First-principles data

[r²SCAN] AsCaNi4P2 [P4/mmm]: V_zz(Ca) = -0.72 ×10²¹ V/m², quadrupole asymmetry parameter for calcium = 0.00, unsigned quadrupole coupling constant (QCC) of Ca = 0.708 MHz, max. NQR freq. (Ca) = 0.152 MHz, V_zz(Ni) = -3.05 ×10²¹ V/m², quadrupole asymmetry parameter for nickel = 0.42
[r²SCAN] barium iridium trioxide [C2/c]: frequency-pressure slope of the highest phonon mode = 10.3 cm-1/GPa, mode Grüneisen parameter γ(ω_max) = 2.34, bulk modulus B = 139 GPa
[r2SCAN+rVV10 with HSE06 band edges] (pentafluorophenyl)silver(I) [Cmcm], S_F defect, 8g site at (0.24, 0.4, 0.25), under growth conditions most favorable to the defect: formation energy ΔE_f with the Fermi level at the center of the bandgap = 0.82 eV
[r²SCAN] Au3CuZn2 [Cmmm]: D_calc = 14.3 g/cc
[r2SCAN+rVV10] K2Pu2I2Cl5 [I4/mmm]: V/N = 39.5 Å³ per atom
[r2SCAN+rVV10] BiPd5Zn [P4/mmm]: electronic DOS in a window of about ±0.2 eV centered on the Fermi energy = 0.511 states/eV per atom
[HSE] Ra2S4Th [Pbam]: calculated E_gap = 3.47 eV
[r²SCAN] CuHfNb [P4/nmm]: density of states at the Fermi level with spin-orbit coupling = 0.78 per eV per atom, SOC-corrected cohesive energy = 5.52 eV/atom